Calculated properties

Task: estimate the r2SCAN+rVV10 and r2SCAN result for gallium(III) selenide (Ga$_{2}$Se$_{3}$) (I4$_{1}$md).
Answer: hole Fröhlich parameter α$_{h}$ 1.11, hole polaron binding energy 31 meV, m* (hole polaron) 1.0 m_e and effective longitudinal optical phonon frequency 27 meV

Q: What does DFT (r2SCAN) give for Sc5Ge2Sb2 (Cmce)?
A: The intraband plasma frequency is 1.62 eV, the root mean square (RMS) electron velocity on the Fermi surface is 1.65 ×10⁵ m/s, the product of resistivity and mean free path is 33.8 ×10⁻¹⁶ Ω m², the ω$_{p}$,min is 1.30 eV, the maximum plasma frequency is 1.79 eV and the ρλ product along the best axis is 30.0 ×10⁻¹⁶ Ω m².

As measured, undoped MgGeP2 (sphalerite, F-43m) has a band gap of 2.0 eV.
Task: estimate the hybrid DFT (HSE06) result for substitutional niobium on the germanium site (Nb$_{\mathrm{Ge}}$) in magnesium germanium phosphide (MgGeP$_{2}$) (I$\bar{4}$2d) (1-in-8 replacement) (remark: doubtful).
Answer: theoretical maximum gap around the Fermi energy 1.092 eV

Task: estimate the DFT (r2SCAN) result for In$_{3}$Au$_{4}$Ag$_{4}$ (Immm).
Answer: reflectance (λ = 450 nm) 70 %, reflectance (λ = 550 nm) 77 %, reflectance (λ = 633 nm) 85 % and reflectance (λ = 650 nm) 86 %

Q: What does r2SCAN+rVV10 give for hexagonal MoS$_{2}$(0001) covered by rock-salt LiF(100), fit 2?
A: The interface separation energy is 0.306 J/m^2, the shortest nearest-neighbor distance across the interface is 2.95 Å and the interface dipole potential is -0.202 eV.

Q: What does DFT (r2SCAN) give for BaAu2O4 (I41/a)?
A: The theoretical smallest direct gap is 1.89 eV and the theoretical SOC-corrected band gap is 1.75 eV.

Task: estimate the hybrid DFT (HSE06) result for CrIBr$_{2}$ (C2) (alternating spin-up and spin-down (100) planes).
Answer: theoretical band-gap energy 2.31 eV

Task: estimate the r2SCAN+rVV10 result for CuBiKCl$_{6}$ (C2).
Answer: theoretical band-gap energy 1.10 eV

Q: What does DFT (r2SCAN) give for Pd$_{20}$Er$_{3}$P$_{6}$ (Fm$\bar{3}$m) (remark: metallic, and in good metals electrons carry most of the heat)?
A: The B/G is 4.22, the longitudinal speed of sound is 4.61 km s⁻¹, the transverse sound velocity is 1.96 km s⁻¹, the Debye sound velocity v$_{D}$ is 2.21 km s⁻¹, the Debye temperature θ$_{D}$ is 264 K and the minimum lattice thermal conductivity is 0.76 W/m·K.

Task: estimate the r2SCAN with HSE06 band edges result for substitutional samarium on the sodium site (Sm$_{\mathrm{Na}}$) in CuNa$_{2}$H$_{3}$ (Cmce) (8f site at (0, 0.05, 0.15)) (remark: 4f levels left out).
Answer: double donor level (2+/+) above E$_{v}$ 1.79 eV, double donor level (2+/+) below E$_{c}$ 1.86 eV, donor level (+/0) above E$_{v}$ 2.58 eV, donor level (+/0) below E$_{c}$ 1.07 eV, acceptor level (0/-) above E$_{v}$ 3.17 eV and acceptor level (0/-) below E$_{c}$ 0.48 eV

Task: estimate the DFT (r2SCAN) result for a neutral B vacancy in PrNi4B (P6/mmm) (B-rich).
Answer: unrelaxed defect formation energy 1.57 eV and ΔM$_{tot}$ (excluding 4f moments) 0.0 μB

Q: What does DFT (r2SCAN) give for SnCu$_{2}$Pt$_{5}$ (Pbam)?
A: The cell volume per atom is 15.0 Å³ per atom.

Task: estimate the DFT (r2SCAN) result for La3CuAg (Cmcm).
Answer: net spin moment 0.00 μ_B/atom

Q: What does r2SCAN with HSE06 band edges give for substitutional fluorine on the oxygen site (F$_{\mathrm{O}}$) in post-perovskite magnesium metagermanate (Wyckoff 4c, x = 0, y = 0.92, z = 0.25) (remark: further charges may be stable)?
A: The unpaired electron count at charge +1 is 0.00 and the unpaired electron count at charge 0 is 1.

Task: estimate the r2SCAN+rVV10 result for orthorhombic SiS$_{2}$(100) covered by orthorhombic FeAl$_{3}$Si$_{2}$(110).
Answer: shortest nearest-neighbor distance across the interface 2.33 Å and interface dipole potential 0.607 eV

Q: What does PET-OMat-S+D3(BJ) (machine-learned potential) give for ordered Ga$_{0.6}$Al$_{0.4}$P$_{0.2}$As$_{0.8}$ (R3m) (uniaxial [11$\bar{2}$0] strain of -1.6%)?
A: The cell volume per atom is 22.1 Å³ per atom.

Q: What does DFT (r2SCAN) give for AuPt$_{2}$S$_{4}$ (P2/m)?
A: The u$_{rms}$(Pt) along a at 298 K is 0.073 Å, the rms vibrational amplitude of Pt in the b direction at 298 K is 0.068 Å, the rms thermal displacement of Pt atoms parallel to c at 298 K is 0.070 Å, the u$_{rms}$(Au) along a at 298 K is 0.119 Å, the rms vibrational amplitude of Au in the b direction at 298 K is 0.171 Å and the rms thermal displacement of Au atoms parallel to c at 298 K is 0.117 Å.

Task: estimate the r2SCAN+rVV10 shifted to the HSE06 gap result for monohydrocalcite (CaCO$_{3}$·H$_{2}$O).
Answer: optical absorption edge at 1 μm⁻¹ (direct transitions only) 7.77 eV, theoretical absorption edge offset above E$_{g}$ 0.35 eV, optical absorption edge at 10 μm⁻¹ (direct transitions only) 8.73 eV, α at 589 nm (direct transitions only) 0.00 per μm and maximum theoretical PV efficiency for a 0.5-micrometer-thick absorber (direct absorption only) 0.0 %

Q: What does DFT (r2SCAN) give for AuRhSr$_{2}$ (P2$_{1}$/m)?
A: The bulk modulus K is 43 GPa.

Measurements on VOF3 (phase not stated) find a density of 2.459 g/cm³ (293 K, pycnometry).
Q: What does r2SCAN+rVV10 give for vanadium oxytrifluoride (VOF$_{3}$) (Pc)?
A: The rigidity modulus is 14.7 GPa, the Young's modulus is 36.3 GPa, the Poisson's ratio is 0.23, the D$_{calc}$ is 3.37 g/cc, the bulk modulus is 21.6 GPa and the A^U is 1.6.

Task: estimate the DFT (r2SCAN) result for Al5P3S3 (Pmm2).
Answer: energy above the hull (EAH) 11 meV per atom, cohesive energy (E$_{coh}$) 4.32 eV/atom and D$_{calc}$ 2.29 g/cc

Q: What does DFT (r2SCAN) give for CdMgS$_{2}$ (P$\bar{4}$m2)?
A: The position of the strongest infrared absorption band is 340 cm^-1, the absolute infrared intensity of the most intense band is 455 km/mol, the summed IR intensity ΣI_IR is 1305 km/mol and the highest LO frequency of the IR-active modes is 390 cm^-1.

Q: What does DFT (r2SCAN) give for CuCo$_{3}$ (R$\bar{3}$m)?
A: The magnetisation μ$_{0M}$ is 1.44 T and the spin polarization at the Fermi level is -62 %.

Q: What does DFT (r2SCAN) give for CrW$_{4}$Ti (C2/m)?
A: The interband imaginary permittivity ε″ at 0.5 eV is 71, the interband imaginary permittivity ε″ at 0.75 eV is 51, the interband imaginary permittivity ε″ at 1 eV is 54, the interband imaginary permittivity ε″ at 1.25 eV is 40, the interband imaginary permittivity ε″ at 1.5 eV is 32 and the interband imaginary permittivity ε″ at 2 eV is 26.